Computed values

1. TaRh2 (Pnma, no. 62), at 600 kelvin: DFT-r2SCAN median heat-carrier MFP 4.4 nm, thermal-conductivity-weighted median phonon group velocity 1.9 km/s, κ-weighted median phonon relaxation time 2.3 ps
2. Bi (Cmcm): r2SCAN+rVV10 unscreened Drude plasma energy 6.93 eV, lowest principal unscreened plasma frequency 3.00 eV, lowest plasmon energy ħω_pl 13.95 eV, Q_LSP (−ε′/ε″) at 633 nm 1.5, solar-weighted absorptance of an optically thick sample 20 %